According to r2SCAN, the Pu2C3-type thorium sesquicarbide (100) surface has a surface energy γ of 1.4 J m⁻².